| crystal | symmetry | case | method | remark | result | measured |
|---|---|---|---|---|---|---|
| VAg$_3$Au | #63 | - | BEEF-vdW | not the ground state; doubtful | atomic volume 17.5 Å³ per atom | - |
| MnSiO$_3$ clinopyroxene | - | - | PBE+D3, Reuss's bound, as under hydrostatic pressure | D3 may have made this false | incompressibility 70 GPa | bulk modulus 102 GPa (clinopyroxene P21/c) |
| BaAs$_2$P | #12 | - | r2SCAN+rVV10 | - | average electron effective mass 0.45 m0 | - |
| PbSe$_2$ | #12 | - | r2SCAN+rVV10 | - | theoretical energy band gap 0.64 eV | - |
| Mn$_5$(SO$_3$)$_2$(SO$_4$)(OH)$_4$·2H$_2$O | #11 | - | r2SCAN+U | - | E$_f$ -1.56 eV per atom | - |
| MgZnO$_2$ | #166 | sheared by +1.8% between the [0001] and [11$\bar{2}$0] axes | GGA-PBEsol | - | ΔE vs. the undeformed cell 0.666 meV per atom; shear stress τ 1.247 GPa | - |
| TlCoTc2O8 | C2/m | - | r2SCAN+U | - | Co atomic magnetic moment μ(Co) 2.46 Bohr magnetons; Tc atomic magnetic moment μ(Tc) -0.17 Bohr magnetons | - |
| AgRhSe$_2$ | #194 | - | r²SCAN | - | incompressibility 81 GPa | - |
| Sr$_2$Cu$_2$Zn | #71 | - | r²SCAN | - | a 4.258 angstrom; b-axis lattice constant 6.090 angstrom; length of lattice vector c 9.543 angstrom; crystallographic density D$_x$ 4.935 g/cm³; average nearest-neighbor distance 2.776 angstrom; minimum nearest-neighbour distance 2.465 angstrom | - |
| Hf$_2$WO$_7$ | #4 | - | r2SCAN+rVV10 | - | E$_f$ -3.21 eV per atom | - |
| Ag$_2$GeF$_8$ | #12 | - | r2SCAN+rVV10 | - | average Bader volume per Ag atom 15.2 Å3; average Bader volume per Ge atom 5.4 Å3; average Bader volume per F atom 13.2 Å3 | - |
| La$_5$AlGe$_2$ | #140 | - | r²SCAN | - | energy above hull (E$_{hull}$) 48 meV per atom; E$_{coh}$ 4.52 eV per atom; crystallographic density D$_x$ 5.99 g/cm³ | - |